Ti2CuAl3 in R-3m
functional: TM
cell volume V (hexagonal axes, Z = 3): 268.0 Å³

BaNiScSe3 in P-1
functional: r2SCAN+rVV10
cell volume V: 294.2 Å³
number of formula units Z: 2
volume per atom: 24.52 Å³

Al4NAs2Sb in I-4
functional: DFT-LDA
cell volume V: 314.0 Å³
number of atoms in the cell: 16

HfTaNiSi2 in C2/m
functional: PET-OMat-S (machine-learned potential)
cell volume V: 297.4 Å³
number of atoms in the cell: 20
volume per atom: 14.87 Å³

CaYSe2 in R-3m
functional: SevenNet-l3i5 (machine-learned potential)
cell volume V (hexagonal axes, 12 atoms): 301.1 Å³

AsS2 in C2
functional: r2SCAN meta-GGA
cell volume V: 610.6 Å³
number of formula units Z: 8
volume per atom: 25.44 Å³

Ni6BSi2 in P-62m
functional: r2SCAN meta-GGA
cell volume V: 89.98 Å³
number of formula units Z: 1

ZrAg5 in P-62m
functional: r2SCAN+SOC
cell volume V: 107.8 Å³
number of formula units Z: 1